Computed values

Task: estimate the DFT (r2SCAN) result for orthorhombic Ba-Zn-Bi compound BaZn2Bi2 [Fmmm].
Answer: volume of the conventional unit cell 566.7 Å³ and number of formula units Z 4

Task: estimate the r2SCAN0 result for cubic lithium radium fluoride LiRaF3 [Pm-3m].
Answer: unit-cell volume 66.60 Å³ and number of formula units Z 1

Q: What does PET-OMat-S (machine-learned potential) give for tetragonal Cr-Au compound CrAu4 [I4/m]?
A: The volume of the unit cell is 172.6 Å³ and the number of atoms in the cell is 10.

Task: estimate the DFT (PBE) result for monoclinic indium gallium antimonide In2GaSb3 [Cc].
Answer: unit cell volume 820.8 Å³ and number of atoms in the cell 24

Task: estimate the SCAN+rVV10 result for orthorhombic YTeI [Pmmn].
Answer: volume of the conventional unit cell 230.5 Å³ and number of formula units Z 2

Q: What does DFT (PBEsol) give for AlB3Sb4 [R3m]?
A: The unit-cell volume (hexagonal axes) is 487.8 Å³ and the number of formula units Z is 3.

Task: estimate the DFT (PBEsol) result for rocksalt CdO.
Answer: volume of the conventional unit cell 104.3 Å³ and number of formula units Z 4

Q: What does SOGGA give for ZrTiZn10 [C2/m]?
A: The volume of the conventional unit cell is 351.5 Å³ and the number of formula units Z is 2.

Task: estimate the HSEsol result for Cu2SiSe3 [Cc].
Answer: volume of the conventional unit cell (Z = 4) 487.4 Å³

Q: What does PBE+D3 give for CoB [Pnma]?
A: The unit-cell volume is 60.32 Å³, the number of atoms in the cell is 8 and the volume per atom is 7.540 Å³.

Q: What does DFT (r2SCAN) give for monoclinic manganese silicide Mn8Si [P21/m]?
A: The unit cell volume (Z = 8) is 959.0 Å³.

Q: What does DFT (r2SCAN) give for tetragonal lithium aluminum fluoride Li2AlF5 [P4/mmm]?
A: The unit cell volume (8 atoms) is 96.52 Å³.

Q: What does CHGNet 0.3.0+D3(BJ) (machine-learned potential) give for Ca2ScAsO6 [I4/m]?
A: The cell volume V (Z = 2) is 228.9 Å³.

Q: What does EAM (force field) give for rhombohedral Mg-Au-Ag compound Mg3Au2Ag2 [R-3m]?
A: The volume of the conventional unit cell (hexagonal axes, 21 atoms) is 399.4 Å³.

Q: What does Stillinger-Weber (force field) give for tetragonal cadmium mercury selenide Cd3Hg2Se5 [I-4m2]?
A: The unit cell volume is 557.3 Å³, the number of formula units Z is 2 and the volume per atom is 27.87 Å³.

Task: estimate the PBE+U result for triclinic palladium indium manganese oxide Pd3In2MnO8 [P-1].
Answer: cell volume 171.1 Å³ and number of atoms in the cell 14

Task: estimate the PET-OMAD-S (machine-learned potential) result for trigonal B2AlP2Sb [P3m1].
Answer: unit cell volume 99.04 Å³, number of formula units Z 1 and volume per atom 16.51 Å³

Q: What does LAK give for hexagonal aluminum boride AlB2 [P6/mmm]?
A: The cell volume V (3 atoms) is 25.21 Å³.

Task: estimate the r2SCAN+U result for LaMgVO5 [P21/c].
Answer: cell volume V 454.1 Å³, number of atoms in the cell 32 and volume per atom 14.19 Å³

Q: What does PET-OMAD-S (machine-learned potential) give for cubic Ta-Ru compound TaRu3 [Pm-3m]?
A: The cell volume is 57.13 Å³ and the number of formula units Z is 1.

Task: estimate the DFT (PBE) result for CsKF2 [R-3m].
Answer: unit cell volume (hexagonal axes) 288.3 Å³, number of formula units Z 3 and volume per atom 24.03 Å³

Task: estimate the r2SCAN-L result for rhombohedral ZnSiCl6 [R-3].
Answer: cell volume (hexagonal axes, Z = 3) 486.6 Å³ and volume per atom 20.27 Å³

Q: What does SevenNet-l3i5 (machine-learned potential) give for RhBiSe [P213]?
A: The unit cell volume (12 atoms) is 260.9 Å³.

Q: What does r2SCAN+rVV10 give for triclinic Cr2SiBi [P-1]?
A: The unit cell volume is 1461 Å³ and the number of formula units Z is 20.